Simulation summary

| compound | symmetry | system | method | remark | result |
|---|---|---|---|---|---|
| a-Al$_{0.66}$Nb$_{0.27}$Hf$_{0.07}$O$_{1.805}$ | - | - | r2SCAN+rVV10 | a learned potential made the glass | harmonic heat capacity (500 K) 0.708 J/(g K); harmonic heat capacity (600 K) 0.741 J/(g K) |
| Rb$_{3}$LiCr$_{2}$O$_{8}$ | P$\bar{3}$m1 | - | DFT-r2SCAN | - | field gradient Vzz (Li) -0.026 ×10²¹ V/m²; field gradient's asymmetry (Li) 0.00; quadrupole coupling size (Li) 0.026 MHz; highest NQR line (Li) 0.013 MHz; field gradient Vzz (Cr) -1.05 ×10²¹ V/m²; field gradient's asymmetry (Cr) 0.00 |
| Li$_{3}$Cr$_{3}$GeO$_{8}$ | R$\bar{3}$m | - | r2SCAN + spin-orbit coupling | - | magnetic anisotropy constant 0.21 MJ/m³; magnetic anisotropy energy 0.060 meV per magnetic atom |
| IrGe/InAs(001) interface | - | - | DFT-r2SCAN | - | interface energy 0.87 J/m² |
| W$_{2}$GeSn$_{3}$ | Cm | +2.25% shear strain between [010] and [001] | revTPSS | - | density of states within about 0.2 eV of the Fermi level 0.276 states/eV per atom |
| buetschliite-type K$_{2}$Mn(SeO$_{3}$)$_{2}$ | - | - | r2SCAN+U | - | distance to the next valence band of its spin 0.24 eV |
| Li2Au4AlSn | R-3m | - | DFT-r2SCAN | - | permittivity at 633 nm (ε1) -13; permittivity at 633 nm (ε2) 24 |
| cinnabar-type HgSe | - | at 300 K | r2SCAN+rVV10 | - | median free path (heat carriers) 10 nm; median speed (heat carriers) 1.1 km/s; median lifetime (heat carriers) 8.4 ps |
| Rb$_{3}$VSe$_{4}$ | I$\bar{4}$3m | - | r2SCAN+rVV10 | - | distance to the next valence band 0.00 eV |
| CaTaNO2 (100) surface | I4/mcm, no. 140 | t_film = 8.1 Å | HSEsol | - | surface electron affinity 3.08 eV |
| PdAu$_{6}$ | R$\bar{3}$m | - | DFT-r2SCAN | - | states at the Fermi level 0.28 per eV per atom |
| Y$_{3}$GeC | Cmcm | - | DFT (LDA) | doubtful: it includes the strain energy of another functional's geometry | energy of formation -0.60 eV per atom |
| CaVSi$_{2}$O$_{6}$ | C2/c | - | r2SCAN+U | - | hole mass (at 12° from a) 32 m_e; hole mass (along b) 41 m_e |
| ReOF4 | C2/c | (20-1) surface, ending in F over OF, from the bulk band edges | r2SCAN+rVV10 | - | surface electron affinity 5.62 eV |
| Ti$_{3}$Mn$_{3}$Ge$_{2}$Si | P$\bar{6}$2m | double counting: fixed, kelvin: 600 | PBEsol+DMFT at 600 K with a fixed double counting | - | magnetic ions' share of the states at the poorer edge of the gap by DMFT, taken as 0 if there is no gap or a wide band sets it 0.00 % |
| tetragonal Sn(100) on top of tetragonal KInTe$_{2}$(100) | - | - | r2SCAN+rVV10 | this method failed a lab check: work of separation | work of separation 0.311 J/m² |
| Ca$_{2}$Pt$_{3}$InAl$_{4}$ | P$\bar{4}$m2 | - | DFT-r2SCAN | - | reflectance (450 nm) 58 %; reflectance (550 nm) 67 %; reflectance (633 nm) 69 %; reflectance (650 nm) 69 % |
| Zr2Sn3 | C2/m | - | DFT-r2SCAN | - | unscreened plasma energy of free electrons 3.14 eV; least unscreened plasma energy over polarisations 2.54 eV; lowest plasmon 15.33 eV; sunlight absorbed by an opaque piece 42 %; daylight through a 10 nm film 16 %; width of hyperbolic range 0.00 eV |
| YbOBr | P4/nmm | - | r2SCAN+rVV10 | - | electron mass (in the ab plane) 4.9 m_e |
| Pb3V2O8 | R-3m | - | DFT-r2SCAN | - | mean Bader charge (Pb) 1.51 e; mean Bader charge (V) 2.23 e; mean Bader charge (O) -1.12 e |
| Y$_{2}$Ti$_{2}$SiO$_{9}$ | C2/m | - | r2SCAN shifted to the HSE06 gap | - | refractive index at long wavelengths 2.04; electronic permittivity 4.17; refractive index at 589 nm 2.09; birefringence at long wavelengths 0.095; birefringence at 589 nm 0.105; Abbe number 30 |
| CoNi$_{7}$Si$_{2}$Ge$_{2}$ | Pm | substitutional gallium on the silicon site (GaSi) (next to 10 Ni), 1 in 4 | WC | - | density of states within about 0.4 eV of the Fermi level 0.486 states/eV per atom |
| KGa$_{2}$Ge | P4/nmm | - | r2SCAN+rVV10 | - | mean surface energy of the equilibrium shape 0.39 J/m²; share of the equilibrium shape on its main form of face 57 %; flatness of the equilibrium shape 2.8; elongation of the equilibrium shape 1; sphericity of the equilibrium shape 0.76; formation energy of a 5 nm particle -0.124 eV per atom |
| Nb$_{3}$Ni$_{2}$ | P6$_{3}$/mmc | - | DFT-r2SCAN | - | density of states within about 0.2 eV of the Fermi level 1.075 states/eV per atom |